DFT results

Co3PdN [Pm-3m] was studied in PBEsol+DMFT, where its maximum dynamically screened moment of a d shell in the paramagnetic state equals 1.089 μ_B and its maximum instantaneous local moment of a d shell equals 1.701 μ_B.
Within PBEsol+DMFT, the strontium chromium sulfide Sr3Cr2S8 [R-3m] is found to have a maximum dynamically screened moment of a d shell in the paramagnetic state of 1.039 μ_B, a maximum instantaneous local moment of a d shell of 2.080 μ_B and a quasiparticle mass enhancement of 1.978.
Hf2NbSe3Te3 [P3m1] was studied in PBEsol+DMFT, where its maximum dynamically screened moment of a d shell in the paramagnetic state equals 0.294 μ_B, its maximum instantaneous local moment of a d shell equals 1.766 μ_B and its quasiparticle mass enhancement equals 1.151.
Within PBEsol+DMFT, Sc4CoAg3 intermetallic [P4/mmm] ([001] axis strained uniaxially by +2.4%) is found to have a maximum dynamically screened moment of a d shell in the paramagnetic state of 0.331 μ_B, a maximum instantaneous local moment of a d shell of 1.458 μ_B and a quasiparticle mass enhancement of 1.154.
SnMo3Se6Te2 [P3m1] (at a pressure of 4.5 GPa) was studied in PBEsol+DMFT, where its maximum dynamically screened moment of a d shell in the paramagnetic state equals 0.239 μ_B, its maximum instantaneous local moment of a d shell equals 1.837 μ_B and its quasiparticle mass enhancement equals 1.101.
Within PBEsol+DMFT, the copper chromium bromide Cu2CrBr6 [R3] is found to have a maximum dynamically screened moment of a d shell in the paramagnetic state of 3.278 μ_B and a maximum instantaneous local moment of a d shell of 3.479 μ_B.
Within PBEsol+DMFT, W2Ir3Co3 intermetallic [P-6m2] is found to have a maximum dynamically screened moment of a d shell in the paramagnetic state of 0.313 μ_B and a maximum instantaneous local moment of a d shell of 1.491 μ_B.
A bromine dopant on a fluorine site (2-fold site) in iron silver fluoride FeAg3F7 [Cmmm] (3.57% Br doping) was studied in PBEsol+DMFT (remark: not the ground state), where its maximum dynamically screened moment of a d shell in the paramagnetic state equals 4.828 μ_B and its maximum instantaneous local moment of a d shell equals 4.844 μ_B.